Ir3In (space group Pm-3m) | PET-MAD-S 1.6 (machine-learned potential) | frequency of the lowest Γ-point optical mode (negative values denote imaginary frequencies): 73.14 1/cm
BiSbTe2I2 (space group Pm) | optB88-vdW | frequency of the lowest Γ-point optical mode (negative values denote imaginary frequencies): 45.21 1/cm
rhombohedral tungsten disulfide, +3.6% shear strain between [11-20] and [1-100] | rVV10 | frequency of the lowest Γ-point optical mode (negative values denote imaginary frequencies): 276.9 1/cm
Ti3Co2Cu (space group P4/mmm), +1.5% biaxial strain in the (001) plane | EAM (force field) | frequency of the lowest Γ-point optical mode (negative values denote imaginary frequencies): 128.6 1/cm
NbNiSn (space group P6_3/mmc) | PBEsol | frequency of the lowest Γ-point optical mode (negative values denote imaginary frequencies): -92.68 1/cm
ordered CdS0.6Se0.4 (space group I-4m2), +2% uniaxial strain along [001], other dimensions held | SevenNet-l3i5 (machine-learned potential) | frequency of the lowest Γ-point optical mode (negative values denote imaginary frequencies): 36.99 1/cm
Ba2Rh (space group P-3m1), on the lattice of Ba2Au | HISS+SOC | frequency of the lowest Γ-point optical mode (negative values denote imaginary frequencies): 15.76 1/cm
dizirconium carbide (Zr2C) (space group P-3m1), on the lattice of Nb2C | HSE06 | frequency of the lowest Γ-point optical mode (negative values denote imaginary frequencies): 218.7 1/cm
HfNbLiCuSn4 (space group Pmm2) | PET-OMat-S (machine-learned potential) | frequency of the lowest Γ-point optical mode (negative values denote imaginary frequencies): 63.64 1/cm
TiNbNi2Zn2 (space group P-3m1), -1% uniaxial strain along [1-100] | r2SCAN | frequency of the lowest Γ-point optical mode (negative values denote imaginary frequencies): 103.5 1/cm
ordered SnS0.4Se0.4Te0.2 (space group R3m), -2.4% biaxial strain in the (10-10) plane | r2SCAN (remark: doubtful: differences from other cells or methods may come from unequal k-meshes, smearings or other settings) | frequency of the lowest Γ-point optical mode (negative values denote imaginary frequencies): -69.78 1/cm
SrPtP2 (space group P2/m) | PBEsol | frequency of the lowest Γ-point optical mode (negative values denote imaginary frequencies): 93.16 1/cm
K3ZnF6 (space group P-1) | r2SCAN | frequency of the lowest Γ-point optical mode (negative values denote imaginary frequencies): 45.04 1/cm
TaZnAl2 (space group I-4m2) | PBEsol | frequency of the lowest Γ-point optical mode (negative values denote imaginary frequencies): 134.3 1/cm | 300 K lattice-scattering resistivity in the basal plane: 14.54 μΩ·cm | phonon resistivity ρ_ph parallel to c at room temperature: 12.95 μΩ·cm | dimensionless electron–phonon coupling λ_el-ph: 0.225 | electron MFP at room temperature: 11.96 nm
calcium peroxide (CaO2) (space group Pna2_1), -3% biaxial strain in the (001) plane | PBEsol | frequency of the lowest Γ-point optical mode (negative values denote imaginary frequencies): 130.4 1/cm | average electronic part of the relative permittivity: 3.568 | long-wavelength refractive index n_∞ averaged over polarisation directions: 1.889 [measured: unstrained CaO2 (tetragonal, I4/mmm): refractive index = 1.895 (at 589 nm)]
CoIr3Sb4Te4 (space group R3), +2.4% biaxial strain in the (0001) plane | r2SCAN | frequency of the lowest Γ-point optical mode (negative values denote imaginary frequencies): 90.13 1/cm
NiAuSn (space group I4/mmm), +1.5% uniaxial strain along [100] | SevenNet-0 (machine-learned potential) | frequency of the lowest Γ-point optical mode (negative values denote imaginary frequencies): 37.86 1/cm
Li4Sn2S5O (space group Cm) | PBEsol | frequency of the lowest Γ-point optical mode (negative values denote imaginary frequencies): 52.03 1/cm
CuHg2InSe4 (space group I-4) | BEEF-vdW | frequency of the lowest Γ-point optical mode (negative values denote imaginary frequencies): 26.36 1/cm
Nb2Co (space group I4/mcm), -1.5% biaxial strain in the (110) plane | PBEsol | frequency of the lowest Γ-point optical mode (negative values denote imaginary frequencies): 135.5 1/cm
Cu2ZnGeTe4 (space group I-4) | PBEsol | frequency of the lowest Γ-point optical mode (negative values denote imaginary frequencies): 53.06 1/cm
MgCd3SeTe3 (space group P3m1), -1.5% uniaxial strain along [11-20] | r2SCAN | frequency of the lowest Γ-point optical mode (negative values denote imaginary frequencies): 24.30 1/cm
Rb4CdZnSn2 (space group C2/m) | PBEsol | frequency of the lowest Γ-point optical mode (negative values denote imaginary frequencies): 38.53 1/cm
ZrSSe (space group P21/m), -0.75% biaxial strain in the (100) plane | PET-OMAD-S+D3(BJ) (machine-learned potential) | frequency of the lowest Γ-point optical mode (negative values denote imaginary frequencies): 80.97 1/cm